r2SCAN meta-GGA gives the Ni-Pt compound NiPt₃ (space group R3̄m) a principal component of the electric field gradient at the nickel site of -1.37 ×10²¹ V/m², a ηQ(Ni) of 0.00, a magnitude of the Ni quadrupole coupling constant of 5.38 MHz and a highest nuclear quadrupole resonance frequency of nickel of 2.69 MHz.
r2SCAN meta-GGA predicts that the Ti-V-Ru compound Ti₃VRu₄ (space group Pmmm) has a principal component of the electric field gradient at the vanadium site of 2.09 ×10²¹ V/m², a ηQ(V) of 0.11, a magnitude of the V quadrupole coupling constant of 2.63 MHz and a highest nuclear quadrupole resonance frequency of vanadium of 0.563 MHz.
r2SCAN+rVV10 gives Ba2YBi2 (space group Ibam) a principal component of the electric field gradient at the barium site of -4.76 ×10²¹ V/m², a ηQ(Ba) of 0.92, a magnitude of the Ba quadrupole coupling constant of 27.1 MHz, a highest nuclear quadrupole resonance frequency of barium of 15.4 MHz, a principal component of the electric field gradient at the yttrium site of -7.28 ×10²¹ V/m² and a ηQ(Y) of 0.79.
r2SCAN+rVV10 gives Cs2LiNp2S6 (space group C2/m) a principal component of the electric field gradient at the cesium site of -14.0 ×10²¹ V/m², a ηQ(Cs) of 0.16, a magnitude of the Cs quadrupole coupling constant of 1.16 MHz, a highest nuclear quadrupole resonance frequency of cesium of 0.248 MHz, a principal component of the electric field gradient at the lithium site of 0.034 ×10²¹ V/m² and a ηQ(Li) of 0.17.
r2SCAN meta-GGA predicts that the Hf-Ti-Zn compound HfTi₄Zn (space group P4/mmm) has a principal component of the electric field gradient at the hafnium site of -9.52 ×10²¹ V/m², a ηQ(Hf) of 0.00, a magnitude of the Hf quadrupole coupling constant of 776 MHz, a highest nuclear quadrupole resonance frequency of hafnium of 166 MHz, a principal component of the electric field gradient at the zinc site of -1.73 ×10²¹ V/m² and a ηQ(Zn) of 0.00.
r2SCAN meta-GGA predicts that the Mn-Ni-Rh compound MnNi₅Rh₂ (space group Pbam) has a principal component of the electric field gradient at the manganese site of 1.01 ×10²¹ V/m², a ηQ(Mn) of 0.56, a magnitude of the Mn quadrupole coupling constant of 8.08 MHz, a highest nuclear quadrupole resonance frequency of manganese of 2.30 MHz, a principal component of the electric field gradient at the rhodium site of -1.46 ×10²¹ V/m² and a ηQ(Rh) of 0.41.
r2SCAN meta-GGA predicts that the Ba-Mg-Zn-Al compound Ba₂MgZn₄Al₃ (space group P4̄m2) has a principal component of the electric field gradient at the barium site of 3.56 ×10²¹ V/m², a ηQ(Ba) of 0.53, a magnitude of the Ba quadrupole coupling constant of 20.3 MHz, a highest nuclear quadrupole resonance frequency of barium of 10.6 MHz, a principal component of the electric field gradient at the magnesium site of 0.66 ×10²¹ V/m² and a ηQ(Mg) of 0.00.
r2SCAN+rVV10 gives TlGe₂Se₄ (space group Cm) a principal component of the electric field gradient at the thallium site of 15.0 ×10²¹ V/m² and a ηQ(Tl) of 0.72.
r2SCAN+rVV10 predicts that B2S2O9 (space group C2) has a principal component of the electric field gradient at the boron site of -1.16 ×10²¹ V/m², a ηQ(B) of 0.05, a magnitude of the B quadrupole coupling constant of 1.14 MHz, a highest nuclear quadrupole resonance frequency of boron of 0.571 MHz, a principal component of the electric field gradient at the sulfur site of -5.68 ×10²¹ V/m² and a ηQ(S) of 0.21.
r2SCAN meta-GGA predicts that the Ta-Nb-W compound Ta₃NbW (space group C2/m) has a principal component of the electric field gradient at the niobium site of -0.60 ×10²¹ V/m², a ηQ(Nb) of 0.69, a magnitude of the Nb quadrupole coupling constant of 4.62 MHz, a highest nuclear quadrupole resonance frequency of niobium of 0.740 MHz, a principal component of the electric field gradient at the tungsten site of -3.62 ×10²¹ V/m² and a ηQ(W) of 0.63.
r2SCAN+U predicts that cesium lithium iron fluoride (Cs₅LiFe₂F₁₂) (space group R3̄m) has a principal component of the electric field gradient at the lithium site of 0.083 ×10²¹ V/m², a ηQ(Li) of 0.00, a magnitude of the Li quadrupole coupling constant of 0.081 MHz, a highest nuclear quadrupole resonance frequency of lithium of 0.040 MHz, a principal component of the electric field gradient at the iron site of -0.31 ×10²¹ V/m² and a ηQ(Fe) of 0.00.
r2SCAN meta-GGA gives thulium cobalt silicide (TmCoSi) (space group Pnma) a principal component of the electric field gradient at the cobalt site of 4.87 ×10²¹ V/m², a ηQ(Co) of 0.93, a magnitude of the Co quadrupole coupling constant of 49.5 MHz, a highest nuclear quadrupole resonance frequency of cobalt of 9.62 MHz, a principal component of the electric field gradient at the silicon site of 1.48 ×10²¹ V/m² and a ηQ(Si) of 0.68.